DFT results

Task: estimate the r2SCAN meta-GGA result for BaIrO$_4$ in No. 1.
Answer: net moment per formula unit 0.00 μB

Q: What does r2SCAN meta-GGA give for Sc3Zr7W2N12 in C2/m?
A: The total spin moment per formula unit is 0.00 μB.

Task: estimate the PBE+U result for CuCrP$_2$O$_7$ in No. 5 (remark: another spin order may be lower).
Answer: total magnetic moment 3.00 μB/formula unit

Q: What does r2SCAN meta-GGA give for YbAgPb in P-6m2?
A: The net magnetic moment is 0.00 μB per formula unit.

Task: estimate the DD-r²SCANH result for ZnNiO2 in Pmmm.
Answer: magnetic moment 0.00 μB per formula unit

Q: What does r2SCAN meta-GGA give for Y$_5$Mg in No. 155?
A: The total spin moment is 3.64 μB/formula unit.

Q: What does r2SCAN meta-GGA give for CsVTeO$_6$ in No. 76?
A: The magnetic moment is 0.00 μB/formula unit.

Task: estimate the r²SCAN+rVV10 result for Rh$_3$PbB$_2$ in No. 166.
Answer: net moment 0.00 μB/formula unit

Task: estimate the r²SCAN+U result for Li$_4$NiWO$_6$ in No. 5.
Answer: magnetic moment per formula unit 2.00 μB

Task: estimate the r²SCAN+D4 result for AgRhS2 in P21/m.
Answer: net moment per formula unit 0.00 μB

Task: estimate the DFT (PBEsol) result for Yb$_2$Ni$_{12}$P$_7$ in No. 174.
Answer: net magnetic moment 0.00 μB per formula unit

Q: What does r2SCAN meta-GGA give for Ce2(CN2)NCl in Cmmm (remark: the magnetic order is undecided)?
A: The net magnetic moment is 2.00 μB/formula unit.

Task: estimate the r2SCAN meta-GGA result for Co$_2$Ni$_2$Cu in No. 164 (remark: other calculations of this phase find no net moment).
Answer: net magnetic moment 4.84 μB per formula unit

Q: What does r2SCAN meta-GGA give for La$_3$CrWO$_6$S$_3$ in No. 176?
A: The net magnetic moment is 0.00 μB/formula unit.

Task: estimate the r2SCAN meta-GGA result for NiZnTe$_3$O$_8$ in No. 5.
Answer: net moment per formula unit 0.00 μB

Q: What does N12 give for CoPt6Ni5 in Immm?
A: The magnetic moment is 7.08 μB/formula unit.

Task: estimate the HSE06 hybrid DFT result for Pd$_4$CoCu$_3$O$_8$ in No. 166 (remark: another spin order may be lower).
Answer: net magnetic moment 6.00 μB/formula unit

Q: What does r2SCAN meta-GGA give for Ni$_5$Zn$_3$Ga$_2$ in No. 166?
A: The net magnetic moment is 0.00 μB/formula unit.

Q: What does r2SCAN meta-GGA give for PrAlO$_3$ in No. 221 (remark: other calculations of this phase find no net moment)?
A: The magnetic moment is 2.0 μB per formula unit.

Task: estimate the r2SCAN meta-GGA result for Heusler Pd$_2$TiIn.
Answer: net magnetic moment 0.00 μB per formula unit

Task: estimate the r²SCAN+U+rVV10 result for CuV$_2$F$_{12}$ in No. 2.
Answer: net magnetic moment per formula unit 1.00 μB

Q: What does HSE06 hybrid DFT give for LaMgAsO in No. 129?
A: The net moment per formula unit is 0.00 μB.

Task: estimate the r2SCAN meta-GGA result for Cr$_2$F$_5$ in No. 2.
Answer: net magnetic moment 0.00 μB/formula unit

Q: What does r2SCAN meta-GGA give for pseudobrookite MgTi$_2$O$_5$?
A: The net moment per formula unit is 0.00 μB.

Q: What does TM give for PuAl$_3$ in No. 221?
A: The total magnetic moment is 0.00 μB per formula unit.

Q: What does r2SCAN meta-GGA give for Y4Ni4Si7 in Cmcm?
A: The total magnetic moment is 0.00 μB per formula unit.

Q: What does r2SCAN meta-GGA give for Ba$_2$Sc$_8$Mg$_7$Zr$_{16}$C$_{19}$ in No. 164?
A: The total magnetic moment is 0.00 μB/formula unit.

Q: What does r²SCAN+U give for Ni(NO3)2 in Pa-3 (remark: the magnetic order is undecided)?
A: The total magnetic moment is 2.00 μB/formula unit.

Q: What does r²SCAN+U give for MnFeO(PO$_4$) in No. 91?
A: The magnetic moment is 0.00 μB/formula unit.

Task: estimate the r2SCAN meta-GGA result for Nd$_2$Nb$_3$Si$_4$ in No. 14 (remark: 4f moments left out).
Answer: magnetic moment 0.00 μB per formula unit

Q: What does r²SCAN+rVV10 give for K$_6$PdTe$_2$ in No. 189?
A: The total magnetic moment is 0.00 μB per formula unit.

Q: What does HSE06 hybrid DFT give for Ca7La16Sn8GeO48 in R3?
A: The net magnetic moment is 0.00 μB/formula unit.